DFT results

InGaAl₄P₆ (P3m1, no. 156); PBEsol; bulk modulus B0 82 GPa
zinc-blende GaN, point defect P_N, at the allowed chemical potentials that minimize its formation energy; r2SCAN with HSE06 band edges; defect formation energy at mid-gap 2.49 eV
CaRuSi₂ (P2₁/m, no. 11); r2SCAN; bulk modulus B0 116 GPa
Sr₃Zn₂Si₂ (C2/m, no. 12); r2SCAN; average imaginary part of the interband relative permittivity (800–2500 nm) 16
Sc6MnIn2 (P-62m); r2SCAN; 450 nm reflectance 44 %; 550 nm reflectance 41 %; 633 nm reflectance 45 %; 650 nm reflectance 46 %
AcIrH4 (C2/c); r2SCAN shifted to the HSE06 gap; refractive index n at 37° from [100] (λ = 589 nm) 2.85; real part of the refractive index for E ∥ b at 589 nm 2.96; n (λ = 589 nm, E at 21° to c) 3.67
Ba₂Si (Fm3̄m, no. 225); r2SCAN+SOC; r²SCAN bandgap including SOC 0.13 eV
Bi4CoS7 (C2/m); r2SCAN; hull distance 47 meV per atom; E_coh per atom 3.27 eV/atom; density 6.37 g/cm^3; formation energy E_f calculated with spin–orbit coupling (SOC) -0.288 eV/atom